Computed values

crystal	space group	theory	result
ZrTi₂Rh₂In₃ intermetallic	Amm2, orthorhombic	DFT-r2SCAN	electrons per atom (filled shells, Zr 4d) 3.0; band centre from the Fermi level (filled shells, Zr 4d) -2.56 eV; electrons per atom (filled shells, Ti 3d) 2.8; band centre from the Fermi level (filled shells, Ti 3d) -2.00 eV; electrons per atom (filled shells, Rh 4d) 8.3; band centre from the Fermi level (filled shells, Rh 4d) -3.15 eV
ThTiPt4Al2	R-3m	DFT-r2SCAN	electrons per atom (filled shells, Th 6d) 2.7; band centre from the Fermi level (filled shells, Th 6d) -2.85 eV; electrons per atom (filled shells, Th 5f) 0.5; band centre from the Fermi level (filled shells, Th 5f) -2.25 eV; electrons per atom (filled shells, Ti 3d) 2.8; band centre from the Fermi level (filled shells, Ti 3d) -3.44 eV
Sc₂CoGa₈ intermetallic	P4/mmm, tetragonal	DFT-r2SCAN	electrons per atom (filled shells, Sc 3d) 2.1; band centre from the Fermi level (filled shells, Sc 3d) -2.41 eV; electrons per atom (filled shells, Co 3d) 8.0; band centre from the Fermi level (filled shells, Co 3d) -1.92 eV; electrons per atom (filled shells, Ga 4s) 1.1; band centre from the Fermi level (filled shells, Ga 4s) -6.72 eV
Cu₂YLaGeSi	P3m1, trigonal	DFT-r2SCAN	electrons per atom (filled shells, La 5d) 2.1; band centre from the Fermi level (filled shells, La 5d) -2.47 eV; electrons per atom (filled shells, La 4f) 0.2; band centre from the Fermi level (filled shells, La 4f) -1.75 eV; electrons per atom (filled shells, Y 4d) 2.0; band centre from the Fermi level (filled shells, Y 4d) -2.74 eV
Pd8CuZn2	C2/m	DFT-r2SCAN	electrons per atom (filled shells, Pd 4d) 9.4; band centre from the Fermi level (filled shells, Pd 4d) -2.53 eV; electrons per atom (filled shells, Cu 3d) 9.8; band centre from the Fermi level (filled shells, Cu 3d) -1.94 eV; electrons per atom (filled shells, Zn 3d) 10; band centre from the Fermi level (filled shells, Zn 3d) -7.01 eV
La2RuCuN	P4/mmm	DFT-r2SCAN	electrons per atom (filled shells, La 5d) 2.0; band centre from the Fermi level (filled shells, La 5d) -2.30 eV; electrons per atom (filled shells, La 4f) 0.2; band centre from the Fermi level (filled shells, La 4f) -2.05 eV; electrons per atom (filled shells, Ru 4d) 6.9; band centre from the Fermi level (filled shells, Ru 4d) -2.46 eV
CrNi₅Pt₂ intermetallic	Pbam, orthorhombic	DFT-r2SCAN	electrons per atom (filled shells, Cr 3d) 5.0; band centre from the Fermi level (filled shells, Cr 3d) -2.53 eV; electrons per atom (filled shells, Ni 3d) 8.8; band centre from the Fermi level (filled shells, Ni 3d) -2.08 eV; electrons per atom (filled shells, Pt 5d) 9.0; band centre from the Fermi level (filled shells, Pt 5d) -4.13 eV
Pt5Ag3	Amm2	DFT-r2SCAN	electrons per atom (filled shells, Pt 5d) 9.0; band centre from the Fermi level (filled shells, Pt 5d) -2.99 eV; electrons per atom (filled shells, Ag 4d) 9.8; band centre from the Fermi level (filled shells, Ag 4d) -4.45 eV